Computed values

Within r2SCAN+rVV10 shifted to the HSE06 gap, La3AlTe6 [Cmc21] is found to have a long-wavelength refractive index of 2.82, an ε_inf of 7.95, a refractive index n (λ = 589 nm) of 3.38, a Δn(λ → ∞) of 0.083, a birefringence at 589 nm of 0.030 and a threshold energy for direct absorption of 1 per micrometer of 1.98 eV. O_F in krieselite (Al₂GeO₄F₂) was studied in r2SCAN with HSE06 band edges (remark: further charges may be stable), where its E_ZPL (electron capture, initial charge 0) equals 3.64 eV, its relaxation energy for electron capture in charge state 0 equals 1.48 eV, its average phonon energy for electron capture in charge state 0 equals 73 meV, its lower-bound estimate of the Huang–Rhys parameter S for electron trapping in charge state 0 equals 20.3, its classical ΔE_b for nonradiative electron capture at charge 0 equals 0.78 eV and its luminescence band maximum for radiative capture of an electron by the defect with charge 0 equals 2.16 eV. Al₆ZrSc₂(101̄0) [P6/mmm, No. 191] (slab thickness = 13.3 Å) was studied in r2SCAN+rVV10, where its specific surface energy equals 1.51 J m-2. Within anisotropic Eliashberg theory in r2SCAN, Zn₃Ni₂Si [Fd3̄m, No. 227] is found to have a r2SCAN superconducting critical temperature from the anisotropic Eliashberg equations with any spin–orbit coupling (SOC) correction applied of 0.0 K. Within r2SCAN meta-GGA, IrLa₂SrBa [P4/mmm, No. 123] is found to have a size of the Sr NMR quadrupolar coupling C_Q of 103 MHz and a highest-frequency Sr NQR line of 17.2 MHz. Within r2SCAN meta-GGA, Al₄Pr₃Si₆ [P3̄m1, No. 164] is found to have an average partial charge on praseodymium by Bader partitioning of 1.43 e, an average partial charge on aluminum by Bader partitioning of 1.82 e and an average partial charge on silicon by Bader partitioning of -1.93 e. Within r2SCAN+rVV10, R-3m GeSb2Te4(0001) on P63/mmc Zr2N2S(0001) is found to have a W_sep of 0.34 J m-2, a closest atomic contact across the interface of 3.28 Å and an interface dipole of -0.12 eV. The (001) surface of MnAl₂O₄ (manganese aluminate) [Imma, No. 74] was studied in r2SCAN meta-GGA (remark: may be polar), where its specific surface energy equals 1.61 J m-2.